Simulation summary

Within r²SCAN, AgAu7CuSn2 (space group Cm) is found to have an average bond length from Au to its 9 closest atoms of 2.870 angstrom and an average bond length from Ag to its 9 closest atoms of 2.906 angstrom.